First-principles data

At the r²SCAN level, Mn4SnC2As (space group P-6m2, no. 187) (remark: not the ground state) shows a total magnetic moment per formula unit of 10.08 μB.
At the r²SCAN level, Rb3YP2 (space group Ibam, no. 72) shows a magnetic moment of 0.00 μB/formula unit.
At the r²SCAN level, Pd2TaGa (space group Fm-3m, no. 225) shows a net magnetic moment of 0.00 μB/formula unit.
According to r²SCAN, Sr5Ti5O13 (space group P-1, no. 2) has a magnetic moment of 4.00 μB/formula unit.
According to r2SCAN+rVV10, Zn2AlO2(AsO4) (space group Cmcm) has a magnetic moment of 0.00 μB/formula unit.
According to PBE, L12 Fe3Pt (space group Pm-3m, no. 221) has a magnetic moment of 8.20 μB/formula unit.
According to r2SCAN+U, AcNiF6 (space group P-1, no. 2) has a magnetic moment of 0.00 μB per formula unit.
According to PBEsol, Ce2Mn2C3 (space group C2/m) has a total spin moment of 0.00 μB per formula unit.
At the r2SCAN+rVV10 level, CuAlGeSiN4 (space group Pc) shows a magnetic moment per formula unit of 0.00 μB.
At the PBE level, BaSrNi6 (space group P3m1, no. 156) (remark: another spin order may be lower) shows a total magnetic moment of 1.95 μB per formula unit.
At the r²SCAN level, ZnBe2N2 (space group P-3m1, no. 164) shows a total magnetic moment per formula unit of 0.00 μB.
At the r²SCAN level, Zn2SnGeAs4 (space group I-4, no. 82) shows a magnetic moment per formula unit of 0.00 μB.
According to BEEF-vdW, FeAlO4 (space group I41md) (remark: not the ground state) has a total magnetic moment of 3.0 μB/formula unit.
At the r2SCAN+rVV10 level, NbBr4 (space group C2/m, no. 12) shows a net moment of 0.00 μB/formula unit.
According to r²SCAN, AsP (space group P2_13, no. 198) has a magnetic moment per formula unit of 0.00 μB.
At the r²SCAN level, Sc4ZrN5 (space group Cmmm, no. 65) shows a total magnetic moment of 0.00 μB/formula unit.
According to r²SCAN, CaMgMn3O8 (space group Cm, no. 8) (remark: another spin order may be lower) has a net moment of 9.00 μB per formula unit.
According to r2SCAN+rVV10, Cs2Cd2O3 (space group C2/m, no. 12) has a magnetic moment of 0.00 μB/formula unit.
At the BLYP level, V4S3O3 (space group C2, no. 5) (remark: another spin order may be lower) shows a net magnetic moment per formula unit of 8.0 μB.
At the r²SCAN level, Rh7Bi4S4 (space group C2/m, no. 12) shows a total spin moment per formula unit of 0.00 μB.
According to r²SCAN, Nb4Al (space group Fmmm, no. 69) has a net moment of 0.00 μB per formula unit.
At the PBE level, Na3VCl6 (space group P-31c, no. 163) shows a total magnetic moment of 0.00 μB per formula unit.
According to r2SCAN+rVV10, Ra3SiO (space group Pnma, no. 62) has a magnetic moment of 0.00 μB/formula unit.
At the rev-vdW-DF2 level, CrFeCl3Br3 (space group R3) (remark: another spin order may be lower) shows a magnetic moment per formula unit of 2.0 μB.
According to r2SCAN+rVV10, Li2Si2O5 (space group Ccc2) has a total spin moment of 0.00 μB per formula unit.
At the PBEsol level, Co2NiAl (space group I-4m2) shows a net moment per formula unit of 2.59 μB.
According to r²SCAN, LiMg4GaF12 (space group I41md) has a magnetic moment per formula unit of 0.00 μB.
According to r²SCAN, ferroelectric LiTaO3 (space group R3c, no. 161) has a magnetic moment of 0.00 μB per formula unit.
At the vdW-DF3-opt2 level, CsRbCl (space group R3m) shows a net magnetic moment of 0.00 μB/formula unit.
At the N12 level, antiperovskite InCo3N shows a net moment of 2.59 μB per formula unit.
According to AM05, Ba2CuTeO6 (space group C2/m, no. 12) (remark: in its own antiferromagnetic order) has a total magnetic moment per formula unit of 0.00 μB.
According to r2SCAN+U, K2ScPuO6 (space group Fm-3m, no. 225) has a net magnetic moment per formula unit of 0.00 μB.